First-principles data

r²SCAN+U predicts that AcNpHfO$_6$ (P$\bar{3}$1c, #163) has an energy above hull of 93 meV/atom and a density of 8.46 g/cm³.
r²SCAN+rVV10 predicts that K$_3$LiPa$_2$Se$_6$ (C2/m, #12) has an energy above hull of 1 meV/atom, a cohesive energy of 4.49 eV/atom, a density of 5.03 g/cm³ and a formation energy with spin-orbit coupling of -1.629 eV/atom.